Calculated properties

DFT (LDA) gives AgS2Y (space group P-42_1m, #113) a conventional cell volume of 163.0 Å³ and a number of formula units Z of 2.
PET-OMat-S (machine-learned potential) predicts that MgP4 (space group P2_1/c, #14) has a volume of the conventional unit cell of 198.2 Å³ and a number of atoms in the cell of 10.
DFT-PBEsol predicts that CdHgO2 (space group R-3m) has a conventional cell volume (hexagonal axes) of 197.4 Å³, a number of atoms in the cell of 12 and a volume per atom of 16.45 Å³.
DFT-PBEsol gives HfO4Zr (space group P4/mmm, #123) a unit cell volume of 64.16 Å³ and a number of formula units Z of 1.
DFT-PBEsol predicts that RuVO4 (space group Cmmm) has a unit cell volume (12 atoms) of 120.0 Å³.
r2SCAN+rVV10 gives Br5In4Na (space group Cmcm, #63) a cell volume V (40 atoms) of 1268 Å³ and a volume per atom of 31.70 Å³.
DFT-r2SCAN gives NaCl-type SbSn a cell volume of 230.8 Å³ and a number of formula units Z of 4.
r2SCAN-L gives F6LiTe (space group Fm-3m, #225) a unit cell volume of 494.6 Å³ and a number of formula units Z of 4.
Vashishta (force field) predicts that O2Si (space group I-4, #82) has a conventional cell volume (24 atoms) of 367.1 Å³ and a volume per atom of 15.30 Å³.
DFT-HSE06 predicts that CaGeTe2 (space group P4/mmm, #123) has a volume of the conventional unit cell (Z = 1) of 118.8 Å³.
PET-OMat-S (machine-learned potential) predicts that Ba3Ca4Sn4Sr (space group Pm, #6) has a unit cell volume of 453.0 Å³ and a number of formula units Z of 1.
DFT-r2SCAN predicts that LiOCN (space group R3m) has a unit cell volume (hexagonal axes, Z = 3) of 129.2 Å³ and a volume per atom of 10.77 Å³.
r2SCAN+rVV10 gives SnSb4 (space group R-3m) a volume of the conventional unit cell (hexagonal axes, 15 atoms) of 432.0 Å³ and a volume per atom of 28.80 Å³.
BEEF-vdW predicts that AgLi3Mn2S4 (space group I-4, #82) has a volume of the conventional unit cell (Z = 2) of 385.0 Å³.
DFT-r2SCAN predicts that Fe2CoB2 (space group Cmmm) has a volume of the unit cell (Z = 2) of 88.90 Å³.
MACE-MPA-0+D3(BJ) (machine-learned potential) gives AgCoO2 (space group R-3m, #166) a conventional cell volume (hexagonal axes, 12 atoms) of 128.6 Å³ and a volume per atom of 10.72 Å³.
r2SCAN+rVV10 predicts that AgF2O6S2 (space group P2_1/c, #14) has a unit cell volume of 627.4 Å³ and a number of atoms in the cell of 44.
DFT-r2SCAN gives TaCo2Al5 (space group I4/mmm) a cell volume V (Z = 2) of 215.7 Å³ and a volume per atom of 13.48 Å³.
DFT-r2SCAN gives FeHfMnP2 (space group F222, #22) a cell volume of 253.4 Å³ and a number of formula units Z of 4.
PET-OMat-S (machine-learned potential) predicts that LiSbSe2 (space group R-3m, #166) has a cell volume (hexagonal axes, Z = 3) of 281.9 Å³ and a volume per atom of 23.49 Å³.
MEAM (force field) predicts that Al2CoNi (space group P4/mmm, #123) has a conventional cell volume of 47.26 Å³ and a number of formula units Z of 1.
SCAN gives pyrite-type GeN2 (space group Pa-3) a cell volume V (12 atoms) of 103.5 Å³.
WC gives SrHBr (space group P4/nmm) a conventional cell volume of 126.1 Å³ and a number of atoms in the cell of 6.
DFT-PBEsol gives NbO5V (space group Pm, #6) a cell volume of 85.61 Å³ and a number of atoms in the cell of 7.
DFT-r2SCAN predicts that Ni2CuSn (space group Amm2) has a volume of the unit cell of 207.8 Å³ and a number of formula units Z of 4.
PET-OMat-S (machine-learned potential) gives As5BIn4 (space group R3m, #160) a unit cell volume (hexagonal axes, Z = 3) of 796.0 Å³ and a volume per atom of 26.53 Å³.
DFT-r2SCAN gives BiGdHfO2 (space group Cmcm, #63) a unit cell volume of 360.2 Å³, a number of formula units Z of 4 and a volume per atom of 18.01 Å³.
DFT-r2SCAN gives Ag2ZrSeTe2 (space group Cmc21) a cell volume of 634.3 Å³, a number of atoms in the cell of 24 and a volume per atom of 26.43 Å³.
DFT-PBEsol gives BaLu2Hf (space group P-6m2) a volume of the conventional unit cell (4 atoms) of 118.6 Å³.
DFT-PBEsol gives HfPd2Zr3 (space group P4mm, #99) a cell volume of 115.6 Å³, a number of atoms in the cell of 6 and a volume per atom of 19.26 Å³.
DFT-r2SCAN predicts that KPdBr3 (space group Pnma) has a unit cell volume (20 atoms) of 554.0 Å³.
DFT-PBE predicts that AsNb3P2 (space group Imm2, #44) has a unit-cell volume (24 atoms) of 396.9 Å³.